According to DFT (r2SCAN), Mn5Pd6Ge in C2/m has a volume of the unit cell of 354.7 Å³ and a number of atoms in the cell of 24. According to DFT (r2SCAN), wurtzite-derived Mg<sub>2</sub>SbN<sub>3</sub> in Cmc2<sub>1</sub>, no. 36 has a volume of the conventional unit cell of 324.0 Å³ and a number of formula units Z of 4.